First-principles data

formula; symmetry; system; method; remark; result; experiment
CaSe2O5; Pbcn; -; r2SCAN; -; "heat capacity at constant volume (50 K) 39.2 J/(mol K); heat capacity at constant volume (100 K) 79.2 J/(mol K); heat capacity at constant volume (200 K) 128.0 J/(mol K); heat capacity at constant volume (298 K) 153.6 J/(mol K); heat capacity at constant volume (600 K) 184.0 J/(mol K); heat capacity at constant volume (1000 K) 193.6 J/(mol K)"; -
AgRuSbO6; C2/c, #15; -; r2SCAN; -; "distance to the convex hull 50 meV/atom; atomization energy per atom 4.19 eV atom⁻¹; N(EF) 0.03 per eV per atom; band-structure Sommerfeld coefficient γ_band 0.54 mJ/(mol K²); density ρ 6.32 g/cm3; DFT+SOC formation energy -0.988 eV atom⁻¹"; -
SrCaNi4Si2; P-6m2, #187; -; r2SCAN; -; "distance to the convex hull 7 meV/atom; atomization energy per atom 4.50 eV atom⁻¹; N(EF) 0.56 per eV per atom; band-structure Sommerfeld coefficient γ_band 10.56 mJ/(mol K²); density ρ 4.96 g/cm3"; -
LaIrPH; P4/nmm, #129; -; r2SCAN; -; "distance to the convex hull 57 meV/atom; atomization energy per atom 5.25 eV atom⁻¹; N(EF) 0.20 per eV per atom; band-structure Sommerfeld coefficient γ_band 1.88 mJ/(mol K²); density ρ 9.17 g/cm3; DFT+SOC formation energy -1.042 eV atom⁻¹"; -
Mg3TiO5; Cmcm, #63; -; PET-MAD, harmonic, at constant volume, on a structure that the potential relaxed and DFT didn't; -; lattice specific heat Cv at 298 K (harmonic phonons, ML potential) 164.7 J/(mol K); -
Nb6W2Mo; C2/m, #12; -; r2SCAN; -; "distance to the convex hull 27 meV/atom; atomization energy per atom 6.72 eV atom⁻¹; N(EF) 0.95 per eV per atom; band-structure Sommerfeld coefficient γ_band 20.07 mJ/(mol K²); density ρ 10.99 g/cm3; DFT+SOC formation energy -0.026 eV atom⁻¹"; -
a-Bi0.21Si0.1Te0.69O1.9; -; -; r2SCAN+rVV10; a learned potential made the glass; "phonon contribution to the entropy at 300 K 2.95 k_B per atom; zero-point vibrational energy (ZPVE) 62.9 meV/atom"; -
dimagnesium cobalt pentahydride (Mg2CoH5); P4/nmm, #129; -; r2SCAN; -; "heat capacity at constant volume (50 K) 9.6 J/(mol K); heat capacity at constant volume (100 K) 39.2 J/(mol K); heat capacity at constant volume (200 K) 77.6 J/(mol K); heat capacity at constant volume (298 K) 101.6 J/(mol K); heat capacity at constant volume (600 K) 146.4 J/(mol K); heat capacity at constant volume (1000 K) 172.8 J/(mol K)"; -
BaTiP2; R-3m; on the lattice of BaZrP2; PBEsol+DMFT; -; Sommerfeld coefficient γ 2.072 mJ/(mol K²); -
Zr2SnGeO8; Cmmm, #65; -; PBEsol; -; "lowest Γ-point phonon frequency excluding acoustic modes (imaginary reported as negative) 89.92 cm⁻¹; mean high-frequency relative permittivity 4.833; orientation-averaged linear thermal expansion coefficient αL(300 K) 3.686 ppm/K; Grüneisen parameter at 300 K 0.844; heat capacity at constant pressure (300 K) 228.4 J/(mol K); absolute entropy at 298.15 K 212.9 J/(mol K)"; -
orthorhombic barium difluoride (BaF2); -; -; r2SCAN; -; "lattice vibrational entropy at 50 K 10.5 J/(mol K); lattice vibrational entropy at 100 K 33.0 J/(mol K); lattice vibrational entropy at 200 K 71.7 J/(mol K); lattice vibrational entropy at 298 K 98.7 J/(mol K); lattice vibrational entropy at 600 K 149.1 J/(mol K); lattice vibrational entropy at 1000 K 186.9 J/(mol K)"; BaF2 (Fm-3m): standard entropy 96.4 J/(mol K) (298 K)
Ni7PdGe8; P-1, #2; -; r2SCAN, harmonic, at constant volume; -; harmonic vibrational heat capacity at 298 K calculated with r2SCAN 373 J/(mol K); -
Ti3Rh2Ga3; P-62m, #189; -; r2SCAN; -; "distance to the convex hull 73 meV/atom; atomization energy per atom 4.85 eV atom⁻¹; N(EF) 0.41 per eV per atom; band-structure Sommerfeld coefficient γ_band 7.68 mJ/(mol K²); density ρ 7.47 g/cm3"; -
FeCo3; P4/nmm, #129; -; r2SCAN; -; "distance to the convex hull 6 meV/atom; atomization energy per atom 4.82 eV atom⁻¹; N(EF) 0.70 per eV per atom; band-structure Sommerfeld coefficient γ_band 6.56 mJ/(mol K²); density ρ 8.64 g/cm3"; -
SrGaGe; P6_3/mmc, #194; -; r2SCAN; -; "heat capacity at constant volume (50 K) 30.3 J/(mol K); heat capacity at constant volume (100 K) 55.2 J/(mol K); heat capacity at constant volume (200 K) 68.7 J/(mol K); heat capacity at constant volume (298 K) 72.0 J/(mol K); heat capacity at constant volume (600 K) 74.1 J/(mol K); heat capacity at constant volume (1000 K) 74.7 J/(mol K)"; -
Bi2O(PO4); C2/c; -; r2SCAN; -; "lattice vibrational entropy at 50 K 30.4 J/(mol K); lattice vibrational entropy at 100 K 75.2 J/(mol K); lattice vibrational entropy at 200 K 146.4 J/(mol K); lattice vibrational entropy at 298 K 200.8 J/(mol K); lattice vibrational entropy at 600 K 316.0 J/(mol K); lattice vibrational entropy at 1000 K 411.2 J/(mol K)"; -
AgCo4Sn; F-43m, #216; -; PBEsol+DMFT; -; Sommerfeld coefficient γ 71.28 mJ/(mol K²); -
La2PtZn4Ga3; P-4m2; -; r2SCAN; -; "distance to the convex hull 58 meV/atom; atomization energy per atom 3.42 eV atom⁻¹; N(EF) 0.53 per eV per atom; band-structure Sommerfeld coefficient γ_band 12.4 mJ/(mol K²); density ρ 8.06 g/cm3; DFT+SOC formation energy -0.616 eV atom⁻¹"; -
Ir2Co5; R-3m, #166; -; PBEsol+DMFT; doubtful: differences from other cells or methods may come from unequal k-meshes, smearings or other settings; Sommerfeld coefficient γ 71.96 mJ/(mol K²); -
γ2-Cr5Al8; -; -; r2SCAN; -; "distance to the convex hull 165 meV/atom; atomization energy per atom 3.60 eV atom⁻¹; N(EF) 0.28 per eV per atom; band-structure Sommerfeld coefficient γ_band 8.7 mJ/(mol K²); density ρ 4.08 g/cm3"; density 4.261 g/cm³ (X-ray)
YNbGe; P4/nmm, #129; temperature: 1950, phases: both; r2SCAN; -; "enthalpy of fusion at 1950 K from ab initio molecular dynamics 122.4 kJ/mol; ΔV/Vs (solid → liquid, 1950 K, AIMD) 6.8 %; mass density ρ of the liquid phase at 1950 K from first-principles MD 5.85 g/cm3; mean atomic diffusivity D in the liquid phase (AIMD, 1950 K) 1.6 10⁻⁵ cm²/s; g(EF) of the melt at T = 1950 K from ab initio MD 0.82 per eV and atom; volume of the crystal at 1950 K from ab initio molecular dynamics 22.54 Å³ per atom"; -
half-Heusler TiNiSb; -; -; r2SCAN; -; "heat capacity at constant volume (50 K) 18.9 J/(mol K); heat capacity at constant volume (100 K) 46.8 J/(mol K); heat capacity at constant volume (200 K) 65.7 J/(mol K); heat capacity at constant volume (298 K) 70.5 J/(mol K); heat capacity at constant volume (600 K) 73.8 J/(mol K); heat capacity at constant volume (1000 K) 74.4 J/(mol K)"; -
CaBi(BO3)2; R-3, #148; -; r2SCAN; -; "heat capacity at constant volume (50 K) 30 J/(mol K); heat capacity at constant volume (100 K) 78 J/(mol K); heat capacity at constant volume (200 K) 135 J/(mol K); heat capacity at constant volume (298 K) 168 J/(mol K); heat capacity at constant volume (600 K) 216 J/(mol K); heat capacity at constant volume (1000 K) 235 J/(mol K)"; -
ThB2O5; C2/c, #15; -; r2SCAN; -; "heat capacity at constant volume (50 K) 27.2 J/(mol K); heat capacity at constant volume (100 K) 62.4 J/(mol K); heat capacity at constant volume (200 K) 100.8 J/(mol K); heat capacity at constant volume (298 K) 124.8 J/(mol K); heat capacity at constant volume (600 K) 166.4 J/(mol K); heat capacity at constant volume (1000 K) 184.8 J/(mol K)"; -